Computed values

At the r2SCAN+rVV10 level, Cu (001) in contact with N-terminated Ta<sub>2</sub>N (−12−11) shows an interface separation energy of 2.85 J/m^2, an effective work of adhesion min(W<sub>sep</sub>, 2γ_metal) of 2.85 J/m^2, an angle of contact of 66 ° and an equilibrium interface separation d<sub>eq</sub> of 1.38 Å.
According to r2SCAN+rVV10, Fm-3m SrS(100) on I41/amd GdVO4(110) has a work of separation per unit area of 0.559 J/m^2, a shortest nearest-neighbour distance across the interface of 2.43 Å and an interface dipole of -0.860 eV.